First-principles data

VNbSrO6 (#143)
functional: r2SCAN
hole effective mass in the ab plane: 3.7 mₑ
hole effective mass along the c axis: 6.3 mₑ